Simulation summary

orthorhombic IrSi by DFT-PBE -> cell volume 115.4 Å³, number of formula units Z 4
InGaS3 (Cc) by PET-OMat-S+D3(BJ) (machine-learned potential) -> unit cell volume 472.7 Å³, number of formula units Z 4, volume per atom 23.64 Å³
rhombohedral Zr2BiNaO6 (R3, rhombohedral) by hybrid DFT (HSE06) -> unit cell volume (hexagonal axes, Z = 3) 409.2 Å³
half-Heusler SnPtHf by r²SCANh -> unit-cell volume 253.9 Å³, number of atoms in the cell 12
R8 Ge (R-3, rhombohedral) by PET-OMAD-S (machine-learned potential) -> volume of the conventional unit cell (hexagonal axes) 489.3 Å³, number of atoms in the cell 24
tetragonal ThOS (P4/nmm, tetragonal) by r²SCAN+D4 -> unit cell volume 106.3 Å³, number of formula units Z 2, volume per atom 17.71 Å³
rhombohedral Ni2Pt2Fe (R-3m, rhombohedral) by DFT-PBEsol -> cell volume V (hexagonal axes, 15 atoms) 191.5 Å³
cubic SnPdS (P213, cubic) by hybrid DFT (HSE06) -> unit cell volume (Z = 4) 231.5 Å³
cubic MnMoTa2 (Fm-3m, cubic) by hybrid DFT (HSE06) -> unit cell volume 245.6 Å³, number of atoms in the cell 16
PbSrFeBiO6 (F-43m) by CHGNet 0.3.0 (machine-learned potential) (remark: not the ground state) -> unit cell volume 559.5 Å³, number of atoms in the cell 40
tetragonal ScMg4La3 (P4/mmm, tetragonal) by DFT (r2SCAN) -> unit cell volume 234.2 Å³, number of atoms in the cell 8
orthorhombic Ag6GeSi2O9 (P212121, orthorhombic) by DFT (r2SCAN) -> unit-cell volume 981.4 Å³, number of atoms in the cell 72, volume per atom 13.63 Å³
FeTaO4 (I41md) by hybrid DFT (HSE06) -> unit cell volume 265.9 Å³, number of formula units Z 4, volume per atom 11.08 Å³
Pt4ZnAu3 (Fmm2) by r²SCAN+SOC -> unit-cell volume (32 atoms) 506.8 Å³, volume per atom 15.84 Å³
monoclinic V2GeSi3 (C2, monoclinic) by DFT-PBEsol -> unit cell volume 155.9 Å³, number of formula units Z 2
zinc blende SiGe (F-43m, cubic) by DFT (r2SCAN) -> unit-cell volume 171.6 Å³, number of formula units Z 4
monoclinic Ni2CoMn (C2/m, monoclinic) by PET-OMat-S (machine-learned potential) -> unit cell volume 90.64 Å³, number of atoms in the cell 8
hexagonal Ir3Ru7 (P-6m2, hexagonal) by DFT-PBEsol -> unit cell volume (10 atoms) 135.7 Å³
CuCo2O4 (R3m) by r²SCAN+U -> volume of the unit cell (hexagonal axes) 399.4 Å³, number of formula units Z 6, volume per atom 9.510 Å³
HgP4 (P-3m1) by r²SCAN+D4 -> unit cell volume 111.9 Å³, number of atoms in the cell 5, volume per atom 22.37 Å³
hexagonal MoCo2Ba3O9 (P63/mmc, hexagonal) by PBE+U -> cell volume (Z = 2) 387.6 Å³, volume per atom 12.92 Å³
tetragonal Ga2MgSiP4 (I-42m, tetragonal) by DFT (r2SCAN) -> cell volume (Z = 2) 329.5 Å³
tetragonal ZrHfPb3O7 (I4mm, tetragonal) by DFT-PBE -> cell volume 373.5 Å³, number of formula units Z 2, volume per atom 15.56 Å³
rhombohedral In5KSb5 (R-3m, rhombohedral) by r²SCAN+rVV10 -> unit cell volume (hexagonal axes) 2438 Å³, number of atoms in the cell 66